formula  space group  method  result
RbTlO  R3m  DFT-PBEsol  conventional cell volume (hexagonal axes, Z = 3) 213.0 Å³; volume per atom 23.66 Å³
Cu16Zn8GeSi8Te15S16  P1  r²SCANh  volume of the unit cell 1392 Å³; number of atoms in the cell 64
CsCl-type TlY  Pm-3m  PET-OMAD-S (machine-learned potential)  conventional cell volume 52.04 Å³; number of formula units Z 1
Pd4Cu  I4/m  DFT-r2SCAN  cell volume V 143.3 Å³; number of atoms in the cell 10; volume per atom 14.33 Å³
Hf2In5  P4/mbm  r²SCAN+rVV10  unit-cell volume (14 atoms) 320.3 Å³; volume per atom 22.88 Å³
NbTe  P63/mmc  AM05  cell volume (4 atoms) 85.09 Å³
BaIn2Br4  P21/m  r²SCAN+rVV10  cell volume (14 atoms) 465.5 Å³; volume per atom 33.25 Å³
PbZnSeTe  Pmm2  DFT (LDA)  unit-cell volume (4 atoms) 112.2 Å³